{"compound": "hexagonal Zr2N2Te", "space_group": "P63/mmc", "method": "r2SCAN", "unit cell volume (10 atoms) [Å³]": 167.5, "volume per atom [Å³]": 16.75}
{"compound": "La2FeGaC", "space_group": "P4/mmm", "method": "HISS", "remark": "doubtful", "unit cell volume [Å³]": 113.2, "number of atoms in the cell": 5, "volume per atom [Å³]": 22.64}